Calculated properties

Y4Ru3 in I-43m was studied in r2SCAN meta-GGA, where its cell volume V equals 304.9 Å³ and its number of atoms in the cell equals 14. Sc2GeS4 in Pnma was studied in r2SCAN meta-GGA, where its volume of the conventional unit cell (28 atoms) equals 593.6 Å³. Within EAM (force field), L12 AuCu3 in Pm-3m is found to have a cell volume V (Z = 1) of 52.11 Å³ and a volume per atom of 13.03 Å³. BaPtAl in R-3m was studied in r2SCAN+rVV10, where its conventional cell volume (hexagonal axes, Z = 6) equals 539.8 Å³. Within HSE06 hybrid DFT, La5Al3Ti3O18 in P-1 is found to have a conventional cell volume (Z = 2) of 672.2 Å³ and a volume per atom of 11.59 Å³. Li2PtSi in P63/mmc was studied in r2SCAN meta-GGA, where its conventional cell volume equals 124.6 Å³, its number of atoms in the cell equals 8 and its volume per atom equals 15.58 Å³. Within r2SCAN+rVV10, BaCu in Cmcm is found to have a unit cell volume of 260.0 Å³, a number of formula units Z of 4 and a volume per atom of 32.50 Å³. cubic HgTe in F-43m was studied in PET-OMAD-S (machine-learned potential), where its cell volume V (Z = 4) equals 277.3 Å³.